DFT results

When monoclinic C12H18N4Se2 (C2/c, No. 15) is calculated with r2SCAN+rVV10, the conventional cell volume is 1339 Å³ and the number of atoms in the cell is 144.
We ran r2SCAN+rVV10 on LiAlSe2 (P-4m2) and found that its conventional cell volume is 89.70 Å³ and its number of atoms in the cell is 4.
When LiSmP4O12 (C2/c) is calculated with r²SCAN, the cell volume V (Z = 4) is 903.6 Å³.
We ran GGA-PBEsol on rhombohedral Co4 Cu3 Ni1 (R-3m, No. 166) and found that its volume of the conventional unit cell (hexagonal axes, 24 atoms) is 257.3 Å³ and its volume per atom is 10.72 Å³.